Simulation summary

RuRh3 [P4/mmm, no. 123]
functional: DFT-PBEsol
direction-averaged ρλ: 3.832 10⁻¹⁶ Ω m²
basal-plane resistivity scaling figure of merit (ρ0λ): 3.573 10⁻¹⁶ Ω m²
(ρλ)_c: 4.482 10⁻¹⁶ Ω m²
Hill-averaged Poisson ratio: 0.245
vL (polycrystal): 6.657 km/s
speed of sound (shear waves, polycrystal): 3.869 km/s